First-principles data

When Ga5AlN5As (space group Cm) is calculated with OFR2, the density of states within about 0.4 eV of the Fermi energy is 0.041 states/eV per atom. When crystalline NbTaC₂ on amorphous HfO₂, with 7 interfacial O atoms per nm² is calculated with r²SCAN with HSE06 band edges (remark: a learned potential made the glass; doubtful), the p-SBH is 3.755 eV. We ran r2SCAN on Pd₄Sn(100) (space group I4/m) and found that its WF is 4.62 eV. We ran r2SCAN on Cm(CO₃)F (space group P6̄2m) and found that its maximum spin moment within an atomic sphere is 6.42 μ_B. When FeSn2 (space group I4/mcm) is calculated with r2SCAN, the closest Fe–Fe contact distance is 2.66 Å and the distance between the nearest iron and tin atoms is 2.81 Å. When CaGd4O7 (space group P-1) is calculated with HSE06 (remark: the magnetic order is undecided), the largest atomic magnetic moment is 6.88 μ_B, the magnetization is 0.23 T and the min(E_non-FM) − E_FM is -2 meV per magnetic atom. When TlSe-type In₀.₅Ga₀.₅Te (space group I4/mcm) is calculated with r²SCAN+rVV10, the L* value is 74, the color coordinate a* is 0.00, the b* coordinate in CIELAB colour space is -5 and the CIELAB chroma C* is 5. When the interface between amorphous Y₀.₆B₀.₄O₁.₅ and GaN is calculated with r²SCAN with hybrid band edges (remark: a learned potential made the glass), the VBO (hole barrier) is 1.46 eV. We ran r²SCAN+rVV10 on orthorhombic SrHfO₃(010) covered by fcc Pt(100) and found that its minimum interfacial distance is 2.08 Å and its interface dipole Δ is 1.47 eV. When H in an interstitial position (Hᵢ) in Ca₂Ge₃O₈ (space group C2/m) is calculated with HSE06, the E(+1/-1) - E_VBM is 4.35 eV and the E_CBM - E(+1/-1) is 0.71 eV. We ran r²SCAN+SOC on n-type carriers in Ag₂BaSe₄Sn (space group I222) (remark: The undoped crystal's own electrons and holes change the coefficient by 10 μV/K or more up to 10¹⁸ per cm³ at 600 K and up to 10¹⁹ at 900 K, and the second set's often at heavier doping and lower temperature too. Those values hang on the gap, and on giving electrons and holes the same relaxation time. r2SCAN usually makes a gap too narrow. HSE06 gives these bands a gap of 0.88 eV) and found that its highest power factor normalised by the relaxation time at 300 K with a Seebeck coefficient of magnitude no less than 100 microvolts per K is 2.3 ×10¹⁰ W/(m K² s) and its highest power factor normalised by the relaxation time at 600 K with a Seebeck coefficient of magnitude no less than 100 microvolts per K is 11 ×10¹⁰ W/(m K² s). When BrH₂U (space group R3̄m) is calculated with r²SCAN+rVV10, the net spin moment is 0.00 Bohr magnetons per atom. When Mo2Rh4CoNi (space group Ima2) is calculated with HSE06 (remark: doubtful: it includes the strain energy of another functional's geometry), the alloy formation enthalpy from the Amm2 parent compounds MoRh₂Co and MoRh₂Ni is -15.75 meV/atom. We ran r2SCAN on AlCV₂ (space group R3̄m) and found that its distance between the nearest vanadium and carbon atoms is 2.01 Å and its distance between the nearest vanadium and aluminum atoms is 2.78 Å. When AsBaFe₂Sb (space group I4mm) is calculated with PET-OMat-S (machine-learned potential) (remark: without LO-TO splitting), the ω_max(Γ) is 275 cm⁻¹. We ran r2SCAN on AgRhSnS3 (space group Cmcm) and found that its silver 4d density of states at the Fermi energy per eV per silver atom is 0.069, its rhodium 4d density of states at the Fermi energy per eV per rhodium atom is 0.21, its tin 5s density of states at the Fermi energy per eV per tin atom is 0.045, its tin 5p density of states at the Fermi energy per eV per tin atom is 0.11 and its sulfur 3p density of states at the Fermi energy per eV per sulfur atom is 0.15. When Ag4In (space group I4/m) is calculated with r2SCAN, the volume-specific absorption cross-section σ_abs/V of a small sphere in H₂O (400–700 nm) is 21 μm²/μm³ and the volume-specific absorption cross-section σ_abs/V of a small sphere in H₂O (700–1350 nm) is 1.2 μm²/μm³. We ran r2SCAN on CaCu₅Y₄ (space group P4/mmm) and found that its average Bader volume per Ca atom is 15.1 Å^3, its average Bader volume per Y atom is 16.7 Å^3 and its average Bader volume per Cu atom is 25.7 Å^3. When AuCu₂Pd₅ (space group I4/mmm) is calculated with r2SCAN, the L* value is 85, the color coordinate a* is 0.00, the b* coordinate in CIELAB colour space is 4 and the CIELAB chroma C* is 4. When MnPd₂Zn₃ (space group Pmmm) is calculated with r2SCAN, the bulk modulus K is 124 GPa. When a neutral Al monovacancy (V_Al) in AlCa₅Mg₄ (space group P4/mmm) (40-atom supercell) is calculated with PBEsol, the density of states within about 0.4 eV of the Fermi energy is 0.805 states/eV per atom. We ran r2SCAN on HfO₆PdSr₂ (space group P2₁/c) and found that its E_hull is 0.0 meV/atom, its atomisation energy per atom is 5.76 eV atom⁻¹, its D_calc is 7.20 g/cm^3 and its E_form (SOC) is -2.648 eV atom⁻¹. We ran r2SCAN on Rh6Zn5Sn (space group Cmmm) and found that its volume-specific absorption cross-section σ_abs/V of a small sphere in H₂O (400–700 nm) is 18 μm²/μm³ and its volume-specific absorption cross-section σ_abs/V of a small sphere in H₂O (700–1350 nm) is 7.9 μm²/μm³. We ran derived from HSE06, and from the study of self-trapping (r²SCAN+rVV10, with the carrier's self-interaction removed), with any spin-orbit correction on alpha-Bi₂O₅Se and found that its theoretical separation of the self-trapped hole level from the CBM (any SOC correction included in the gap) is 2.53 eV.